Within r2SCAN, La5ScMg4 (P4/mmm, No. 123) is found to have an elastic constant C11 of 47.0 GPa, an elastic constant C12 of 28.2 GPa, an elastic constant C13 of 29.4 GPa, an elastic constant C33 of 42.0 GPa, an elastic constant C44 of 33.9 GPa and an elastic constant C66 of 36.6 GPa.
Within r2SCAN, Mg2VO3(PO4) (Cm, No. 8) is found to have a Fröhlich polaron constant α of conduction electrons of 8.22 and an average LO phonon energy of 78 meV.
Fe3NiP4 (Pm, No. 6) was studied in r2SCAN, where its maximum local moment m_max equals 1.34 Bohr magnetons, its μ0M equals 0.20 T, its spin polarization ratio at the Fermi energy (absolute value) equals 30 % and its ferromagnetic stabilization energy relative to the lowest competing magnetic order equals -17 meV per magnetic atom.
CsRb2Br3 (P-3m1, No. 164) was studied in PET-MAD-S 1.6 (machine-learned potential), where its lowest optical-branch frequency at the BZ center (negative for an imaginary mode) equals 42.48 cm^-1.
Within r2SCAN with spin–orbit coupling, holes in Li2SiO3 (Cmc21) is found to have a thermoelectric power (TEP) at room temperature with doping of 1e+18 per cubic centimetre of 695 μV/K, a thermoelectric power (TEP) at room temperature with doping of 1e+19 per cubic centimetre of 497 μV/K, a thermoelectric power (TEP) at room temperature with doping of 1e+20 per cubic centimetre of 301 μV/K and a thermoelectric power (TEP) at room temperature with doping of 1e+21 per cubic centimetre of 128 μV/K.
The (001) surface of C7H12Li2O11S (P-1) (ending in 2 H over half a plane of H and 2 O, from the bulk band edges) was studied in HSE06, where its surface electron affinity (EA) equals 1.7 eV.
Within r2SCAN+rVV10, Fr2CuAsS4 (P-1, No. 2) is found to have an occupied S 3p band center relative to the valence band maximum of -2.75 eV.
Cs5H4Br (C2/m, No. 12) was studied in r2SCAN+rVV10, where its formation energy relative to the convex hull equals 31 meV atom⁻¹, its E_coh per atom equals 2.09 eV per atom and its density ρ equals 3.60 g/cm^3.